{"compound": "cadmium bismuth chloride (Cd3BiCl3)", "space_group": "Pm, #6", "method": "r2SCAN meta-GGA", "Poisson's ratio (Hill)": 0.310, "longitudinal wave speed c_L in a polycrystal [km/s]": 2.126, "polycrystalline transverse sound velocity [km/s]": 1.115, "elastic Debye temperature θ_D [K]": 116.2}
{"compound": "scandium magnesium oxide (Sc3MgO)", "space_group": "Pm-3m, #221", "method": "r2SCAN meta-GGA", "Poisson's ratio (Hill)": 0.200, "longitudinal wave speed c_L in a polycrystal [km/s]": 7.472, "polycrystalline transverse sound velocity [km/s]": 4.577, "elastic Debye temperature θ_D [K]": 574.3}
{"compound": "Mo-Ru compound Mo7Ru", "space_group": "Im-3m, #229", "system": "on the lattice of V7Ru", "method": "r2SCAN meta-GGA", "Poisson's ratio (Hill)": 0.343, "longitudinal wave speed c_L in a polycrystal [km/s]": 7.831, "polycrystalline transverse sound velocity [km/s]": 3.826, "elastic Debye temperature θ_D [K]": 541.1}
{"compound": "Hf3ZrO", "space_group": "Pm-3m", "method": "r2SCAN meta-GGA", "Poisson's ratio (Hill)": 0.260, "longitudinal wave speed c_L in a polycrystal [km/s]": 4.644, "polycrystalline transverse sound velocity [km/s]": 2.646, "elastic Debye temperature θ_D [K]": 332.9}
{"compound": "neptunium phosphide (NpP)", "space_group": "Pm-3m, #221", "method": "rVV10", "Poisson's ratio (Hill)": 0.441, "longitudinal wave speed c_L in a polycrystal [km/s]": 3.203, "polycrystalline transverse sound velocity [km/s]": 1.042, "elastic Debye temperature θ_D [K]": 129.8}
{"compound": "Zr6PtIn", "space_group": "Pm-3", "method": "HSE06 hybrid DFT", "Poisson's ratio (Hill)": 0.312, "longitudinal wave speed c_L in a polycrystal [km/s]": 4.643, "polycrystalline transverse sound velocity [km/s]": 2.425, "elastic Debye temperature θ_D [K]": 292.0}